With DFT-r2SCAN, we obtain for Al3Cu2Hf2NiSc (Amm2, #38) a Hf quadrupolar coupling magnitude of 1252 MHz, a highest-frequency Hf NQR line of 264 MHz, an EFG tensor eigenvalue V_zz for Ni of -2.92 ×10²¹ V/m², a (V_xx − V_yy)/V_zz at the Ni site of 0.29, a Ni quadrupolar coupling magnitude of 11.4 MHz and a highest-frequency Ni NQR line of 5.80 MHz. Calculations on ordered AlSI0.5Br0.5 (Cm, #8) with r²SCAN+rVV10 yield a Br quadrupolar coupling magnitude of 238 MHz and a highest-frequency Br NQR line of 120 MHz. Calculations on HS2Sc (Cmc21, #36) with r²SCAN+rVV10 yield a H quadrupolar coupling magnitude of 0.144 MHz and a highest-frequency H NQR line of 0.109 MHz. With r²SCAN+U, we obtain for Am2TaVO6 (P21/c) a V quadrupolar coupling magnitude of 0.567 MHz and a highest-frequency V NQR line of 0.110 MHz. Calculations on RuTa2(P2O7)3 (P21/c) with DFT-r2SCAN yield a Ta quadrupolar coupling magnitude of 377 MHz and a highest-frequency Ta NQR line of 74.0 MHz. Calculations on rubidium sodium thallium chloride (Rb2NaTlCl6) (P21/c, #14) with r²SCAN+rVV10 yield a Na quadrupolar coupling magnitude of 0.223 MHz, a highest-frequency Na NQR line of 0.119 MHz, an EFG tensor eigenvalue V_zz for Tl of 0.99 ×10²¹ V/m² and a (V_xx − V_yy)/V_zz at the Tl site of 0.52. With DFT-r2SCAN, we obtain for KO4RbTe (Ama2, #40) a K quadrupolar coupling magnitude of 1.36 MHz, a highest-frequency K NQR line of 0.775 MHz, an EFG tensor eigenvalue V_zz for Te of 1.69 ×10²¹ V/m² and a (V_xx − V_yy)/V_zz at the Te site of 0.12. With DFT-r2SCAN, we obtain for Sc2Co3Pt intermetallic (P63/mmc, #194) a Co quadrupolar coupling magnitude of 10.0 MHz and a highest-frequency Co NQR line of 2.13 MHz.